{"formula": "tetragonal intermetallic ThZn4", "sg": "I4/mmm", "xc": "PET-OMat-S (machine-learned potential)", "volume of the conventional unit cell (10 atoms) [Å³]": 189.6}
{"formula": "tetragonal CaIrPtSi2 (calcium iridium platinum silicide)", "sg": "P4/nmm", "xc": "r²SCAN", "volume of the conventional unit cell (10 atoms) [Å³]": 169.8, "volume per atom [Å³]": 16.98}
{"formula": "orthorhombic Sr4MnOsO8 (strontium manganese osmium oxide)", "sg": "Cmmm", "xc": "PBE+U", "volume of the conventional unit cell (28 atoms) [Å³]": 400.7}
{"formula": "tetragonal Sr6CN2S", "sg": "P4/mmm", "xc": "PBEsol", "volume of the conventional unit cell [Å³]": 245.3, "number of formula units Z": 1}
{"formula": "tetragonal MgCdS2 (magnesium cadmium sulfide)", "sg": "P4/mmm", "xc": "PET-MAD-S 1.6 (machine-learned potential)", "volume of the conventional unit cell [Å³]": 76.51, "number of formula units Z": 1}
{"formula": "monoclinic Sn2Sb2Te5", "sg": "Cm", "xc": "HSE06", "volume of the conventional unit cell [Å³]": 607.3, "number of formula units Z": 2}
{"formula": "trigonal ZrTaSe2Te2", "sg": "P-3m1", "xc": "rVV10", "volume of the conventional unit cell [Å³]": 161.3, "number of atoms in the cell": 6}
{"formula": "monoclinic intermetallic Y3Ni4Zn2", "sg": "C2/m", "xc": "MACE-MPA-0 (machine-learned potential)", "volume of the conventional unit cell (Z = 2) [Å³]": 315.8, "volume per atom [Å³]": 17.55}